Calculations on HfTi4N in P-1 with DFT-r2SCAN yield an average DOS within approximately ±0.4 eV of the Fermi level of 0.828 states/eV per atom.
Calculations on the 119Sn Mössbauer parameters of IrNi₁₄Sn in Amm2, orthorhombic with DFT-r2SCAN yield a Sn Mössbauer isomer shift with respect to CaSnO₃ or SnO₂ of 1.30 mm/s, a Sn quadrupole splitting of 0.88 mm/s, an electric field gradient V_zz at Sn of -10.2 ×10²¹ V/m² and a Sn-site field-gradient asymmetry parameter of 0.50.
With DFT-r2SCAN, we obtain for Hf₃NZr in Cm, monoclinic a density of 11.31 g cm⁻³, an energy above the lowest-energy combination of other phases of 39 meV atom⁻¹, a cohesive energy per atom of 6.72 eV atom⁻¹ and a D(E_F) of 0.30 per eV per atom.
Calculations on InLa₂Rh₄Sb₃ in P-4m2, tetragonal with DFT-r2SCAN yield a net magnetic moment μ of 0.08 Bohr magnetons per atom.
With DFT-HSE06, we obtain for La 3d5/2 core-level photoemission in La₂MgNi₂ in P4/mbm, tetragonal a binding energy below the Fermi energy of 826.73 eV.
With rev-vdW-DF2, we obtain for BiSSi in C2/m, monoclinic an average volume per atom of 26.4 A^3/atom.
Calculations on MoSc₂Zn₅ in I4mm, tetragonal with PET-OMat-S (machine-learned potential) yield an average volume per atom of 16.7 A^3/atom.
With DFT-r2SCAN, we obtain for GaHfW in Pmmn, orthorhombic a bulk modulus B of 182 GPa.
With DFT-r2SCAN, we obtain for C₃Hf₄N₂Ta₂ in R-3m, rhombohedral a bulk modulus B of 265 GPa.
Calculations on Li3Ce2USe6 in C2/m with r2SCAN shifted to the HSE06 gap yield a RI (long-wavelength limit) of 2.71, an electronic contribution to the dielectric constant of 7.32, a refractive index at a wavelength of 589 nm of 2.43, a long-wavelength birefringence of 0.415, a birefringence at a wavelength of 589 nm of 0.080 and a threshold energy for direct absorption of 1 per micrometer of 1.03 eV.
With r2SCAN with HSE06 band edges, we obtain for a vacancy on the Se sublattice in copper germanium selenide (Cu₂GeSe₃) in Cc, monoclinic (site 4a at 0.39 0.42 0.13, in the growth that favours it most) (remark: further charges may be stable) a ΔE_f(q = 0) with the Fermi energy at the VBM of 1.31 eV.
With DFT-r2SCAN, we obtain for CaC2As2 in R3m a formation energy of -0.37 eV atom⁻¹.
Calculations on Ga₂InSe₄ in Cc, monoclinic with r2SCAN+rVV10 yield a lattice contribution to the thermal conductivity at 300 K, maximized over direction (Boltzmann equation, r2SCAN functional) of 1.26 W/m·K.
Calculations on Ti2TaMo2 in R-3m with DFT-r2SCAN yield a net magnetic moment μ of 0.05 Bohr magnetons per atom.
With DFT-HSE06, we obtain for Br₃Pa in P-1, triclinic a calculated E_g (1L) of 1.16 eV.
Calculations on BaS₆Te₃ in Cmc2₁, orthorhombic with r2SCAN+rVV10 yield an avg. Bader charge (Ba) of 1.53 e, an avg. Bader charge (Te) of 1.02 e and an avg. Bader charge (S) of -0.77 e.
With r2SCAN+rVV10, we obtain for O₅Pd₂S in I4₁/a, tetragonal a net magnetic moment μ of 0.00 Bohr magnetons per atom.
Calculations on CMn₃Nb₃ in I4₁md, tetragonal with PBEsol+DMFT at 600 K with a fixed double counting yield a DMFT magnetic-ion character of the band-edge states (lesser of the two edge values, 0 if there is no gap or a broad band defines it) of 0.00 %.
Calculations on CsHfNiS₃ in Cmcm, orthorhombic with DFT-r2SCAN yield a calculated energy gap for the semiconducting spin direction of 0.90 eV.
With DFT-r2SCAN, we obtain for the (10-10) surface of PrAuIn in P-62m (ending in Pr over Au) a surface energy per unit area of 1.17 J m-2.
With r2SCAN+rVV10, we obtain for Cd₂CuGaTe₄ in I-42m, tetragonal an a-axis CTE at 300 K of 9.1 10⁻⁶/K, a thermal expansion coefficient along the b axis at 300 K of 9.1 10⁻⁶/K and an axial thermal expansivity α_c at 300 K of 4.7 10⁻⁶/K.
Calculations on F₆SrZn₂ in C2/m, monoclinic with DFT-r2SCAN (remark: without LO-TO splitting) yield a top zone-centre optical mode of 468 cm^-1.
With DFT-PBEsol, we obtain for a dilute Er solute in ErMo15C8 in P1 a dissolution energy of the dopant of 0.16 eV, a dopant solution energy at the solubility limit of 1.00 eV and a ΔV per solute atom of 7.2 Å^3.
With vdW-DF2, we obtain for B1 lead monoselenide (-2.4% biaxial strain in the (110) plane) a strain energy of 9.817 meV atom⁻¹ and an average in-plane normal stress (+ tensile, − compressive) of -2.049 GPa.